Calculated properties

When YSiF7 in P21 (absolute temperature 600 K) is calculated with DFT-r2SCAN, the phonon frequency below which 50% of the heat is carried is 79 cm⁻¹ and the phonon frequency below which 90% of the heat is carried is 527 cm⁻¹.
When In3MgY2 in Fmmm is calculated with DFT-r2SCAN, the volume is 25 Å³ per atom.
When Pd5La2Si in I4mm is calculated with DFT-r2SCAN, the wavelength at the reflectance minimum is 420 nm and the reflectance at the dip is 38 %.
When In5As4Sb in R-3m is calculated with GFN1-xTB (tight binding) (remark: doubtful: it relaxed to a cell whose proportions differ from the given one's by over 8%), the volume is 20 Å³ per atom.